Calculated properties

formula & symmetry & theory & energy of mixing from ScNaV2O7 and ScNaNb2O7 in the C2 structure [meV/atom] \\
\hline
ScNaNbVO$_7$ & #1 & HSE & 9.321 \\